Simulation summary

Q: What does r²SCAN+rVV10 give for NbTe2(20-1) on GaSe(0001) [P63/mmc] (remark: this method failed a lab check: work of separation)?
A: The ideal work of separation is 0.30 J/m^2.